{"compound": "hexagonal HfFeSi3 (hafnium iron silicide)", "space_group": "No. 187", "method": "DFT (r2SCAN)", "energy of formation [eV/atom]": -0.4}
{"compound": "alpha-lithium orthoborate", "system": "B-site Be (Be_B)", "method": "r2SCAN with HSE06 band edges", "remark": "further charges may be stable", "unpaired electrons (charge 0)": 1, "unpaired electrons (charge -1)": 0.00}
{"compound": "KTaO3(110) [Pm-3m] deposited on CaS(100) [Fm-3m], coincidence cell 2", "method": "r2SCAN+rVV10 with HSE06 band edges", "valence offset (film less substrate) [eV]": -2.24, "conduction offset (film less substrate) [eV]": -2.21}
{"compound": "Al3RhS6", "space_group": "R-3", "method": "DFT (r2SCAN)", "electronic permittivity": 9.59, "ionic permittivity": 6.05, "refractive index": 3.10, "birefringence": 0.491, "reflectance below the gap": 0.262, "electronic polarisability [Å³ per formula unit]": 31.0}
{"compound": "SrZn5", "space_group": "P6/mmm", "system": "on the lattice of SrPt5", "method": "hybrid DFT (HSE06)", "lowest optical phonon at the zone centre (negative if imaginary) [cm⁻¹]": 88.70}
{"compound": "cubic intermetallic FeRh2Cu", "space_group": "No. 225", "method": "DFT (r2SCAN)", "unscreened plasma energy of free electrons [eV]": 3.06, "lowest plasmon [eV]": 8.47, "plasmonic quality −ε1/ε2 at 633 nm": 0.19, "sunlight absorbed by an opaque piece [%]": 32, "daylight through a 10 nm film [%]": 14, "mean interband ε2 from 800 to 2500 nm": 62}
{"compound": "Ta4GeSi7", "space_group": "Pmm2", "method": "SevenNet-l3i5 (machine-learned potential)", "shear modulus (Hill average) [GPa]": 84.86, "Young's modulus (Hill average) [GPa]": 227.1, "Poisson's ratio (Hill average)": 0.338, "longitudinal speed of sound in a polycrystal [km/s]": 6.089, "transverse speed of sound in a polycrystal [km/s]": 3.014, "elastic Debye temperature [K]": 411.1}
{"compound": "CaCu2O4", "space_group": "I41/a", "method": "DFT (r2SCAN)", "rms displacement at 298 K (Ca, c) [Å]": 0.073, "rms displacement at 298 K (Ca, perpendicular to c) [Å]": 0.079, "rms displacement at 298 K (Cu, c) [Å]": 0.056, "rms displacement at 298 K (Cu, perpendicular to c) [Å]": 0.069, "rms displacement at 298 K (O, c) [Å]": 0.068, "rms displacement at 298 K (O, perpendicular to c) [Å]": 0.084}
{"compound": "rhombohedral intermetallic TiTa4", "space_group": "No. 166", "method": "DFT (r2SCAN)", "lowest optical phonon at the zone centre (negative if imaginary) [cm⁻¹]": 86.30}
{"compound": "rocksalt ThGe", "method": "DFT (r2SCAN)", "plasma frequency [eV]": 1.64, "rms Fermi velocity [×10⁵ m/s]": 3.56, "resistivity times mean free path [×10⁻¹⁶ Ω m²]": 70.8}
{"compound": "monoclinic TlCrF4 (thallium chromium fluoride)", "space_group": "No. 15", "method": "r2SCAN+U", "elastic constant (C46) [GPa]": -12.3}
{"compound": "monoclinic lanthanum sesquisulfide", "space_group": "No. 11", "method": "hybrid DFT (HSE06)", "calculated least direct gap [eV]": 2.01, "calculated band gap with spin-orbit coupling [eV]": 2.01, "observed": "La2S3 (phase not stated): band gap 2.91 eV; La2S3 (γ, Th3P4-defect structure, I-43d): optical gap 2.8 eV"}
{"compound": "BaSn2As2", "space_group": "R-3m", "method": "r2SCAN+rVV10", "nearest neighbours (Sn–As) [Å]": 2.81, "nearest neighbours (Ba–As) [Å]": 3.27}
{"compound": "orthorhombic intermetallic Hf2PdZn3", "space_group": "No. 69", "method": "DFT (r2SCAN)", "mean Bader charge (Hf) [e]": 1.41, "mean Bader charge (Pd) [e]": -1.30, "mean Bader charge (Zn) [e]": -0.51}
{"compound": "monoclinic Ca3B2S6", "space_group": "No. 15", "method": "DFT (r2SCAN)", "bulk modulus [GPa]": 45}
{"compound": "monoclinic K3YbAt6", "space_group": "No. 5", "method": "r2SCAN+rVV10", "electrons per atom (filled shells, K 3p)": 6.0, "band centre from the Fermi level (filled shells, K 3p) [eV]": -12.95, "electrons per atom (filled shells, Yb 5d)": 1.8, "band centre from the Fermi level (filled shells, Yb 5d) [eV]": -3.22, "electrons per atom (filled shells, Yb 4f)": 13.3, "band centre from the Fermi level (filled shells, Yb 4f) [eV]": -1.36}
{"compound": "trigonal copper barium tin sulfide", "space_group": "No. 152", "system": "temperature: 900, bands: hse06, carriers: holes, doping: 19", "method": "strained cells' levels (r2SCAN, without spin-orbit coupling)", "holes' deformation potential [eV]": 0.8}
{"compound": "orthorhombic KLiCe2Se4 (potassium lithium cerium selenide)", "space_group": "No. 63", "method": "r2SCAN+rVV10 shifted to the HSE06 gap", "calculated onset above band gap [eV]": 0.62, "onset of direct absorption at 10 per μm [eV]": 4.52, "direct absorption at 589 nm [per μm]": 0.00, "efficiency of an ideal solar cell 0.5 μm thick by direct absorption [%]": 4.4}
{"compound": "monoclinic Ca2Au2Mg3ZnGa2", "space_group": "No. 5", "method": "DFT (r2SCAN)", "energy of formation [eV/atom]": -0.5}
{"compound": "tetragonal CaCuTeF", "space_group": "No. 129", "system": "+1.5% biaxial strain in the (001) plane", "method": "r2SCANh", "calculated smallest direct gap [eV]": 2.803, "energy relative to the unstrained cell [meV/atom]": 2.551, "mean in-plane stress, positive in tension [GPa]": 1.413}
{"compound": "hexagonal La2CuGe3 (lanthanum copper germanide)", "space_group": "No. 187", "method": "DFT (r2SCAN)", "width of hyperbolic range [eV]": 0.19, "mean interband ε2 from 800 to 2500 nm": 26}
{"compound": "tetragonal intermetallic MnAu4Mg3", "space_group": "No. 139", "system": "+2.25% biaxial strain in the (001) plane", "method": "PBEsol+SOC", "calculated band gap [eV]": 0.0}
{"compound": "tetragonal intermetallic Ni4RhCu4", "space_group": "No. 139", "method": "DFT (r2SCAN)", "unscreened plasma energy of free electrons [eV]": 5.54, "least unscreened plasma energy over polarisations [eV]": 5.47, "plasmonic quality −ε1/ε2 at 633 nm": 0.76, "sunlight absorbed by an opaque piece [%]": 28, "daylight through a 10 nm film [%]": 26, "width of hyperbolic range [eV]": 0.00}
{"compound": "trigonal lithium hexafluorozirconate", "space_group": "No. 162", "method": "AM05", "calculated band gap [eV]": 6.8}
{"compound": "cubic intermetallic Mg3V2Al18", "space_group": "No. 227", "method": "DFT (r2SCAN)", "rms displacement along one axis at 298 K (Mg) [Å]": 0.113, "rms displacement along one axis at 298 K (V) [Å]": 0.059, "rms displacement along one axis at 298 K (Al) [Å]": 0.085}
{"compound": "tetragonal YAsSe", "space_group": "No. 129", "method": "DFT (r2SCAN)", "reflectance (450 nm) [%]": 22, "reflectance (550 nm) [%]": 39, "reflectance (633 nm) [%]": 56, "reflectance (650 nm) [%]": 57}
{"compound": "Sc2Pd9Bi", "space_group": "P4/mmm", "method": "DFT (r2SCAN)", "colour CIELAB (L*)": 81, "colour CIELAB (a*)": -1, "colour CIELAB (b*)": -5, "colour CIELAB (C*)": 5}
{"compound": "trigonal Ti2Mo2S7Te", "space_group": "No. 156", "system": "neutral antisite Te on the S sublattice (Te_S) (site 6 of 7), 36-atom cell", "method": "r2SCAN+D3(BJ)-ATM", "remark": "doubtful", "net spin moment of the cell [μB]": 2.439}
{"compound": "Ca3BN3", "space_group": "P4/mmm", "system": "at 300 K", "method": "DFT (r2SCAN)", "cubic forces at classical thermal displacements percent of harmonic": 17, "four phonon percent of heat carrying phonons scattering": 17, "tunnelling percent of conductivity": 2}
{"compound": "YZr2N3", "space_group": "I4/mmm", "method": "r2SCAN+SOC", "energy of formation [eV/atom]": -1.9}
{"compound": "cubic intermetallic La4MgRu", "space_group": "No. 216", "system": "99Ru Mössbauer parameters", "method": "DFT (r2SCAN)", "isomer shift against Ru metal (Ru) [mm/s]": 0.18, "quadrupole coupling (Ru) [mm/s]": 0.51, "field gradient Vzz (Ru) [×10²¹ V/m²]": 6.60, "field gradient's asymmetry (Ru)": 0.00}
{"compound": "cubic NaTl2CrF6 (sodium thallium chromium fluoride)", "space_group": "No. 225", "system": "at 300 K", "method": "r2SCAN+U", "cubic forces at classical thermal displacements percent of harmonic": 19, "four phonon percent of heat carrying phonons scattering": 32, "tunnelling percent of conductivity": 22}